Computed values

* potassium hexafluoroarsenate (R-3m, no. 166), substitutional S on the F site: r2SCAN with HSE06 band edges (remark: further charges may be stable) emission bandwidth at 300 K for hole capture by a center of charge -1 0.71 eV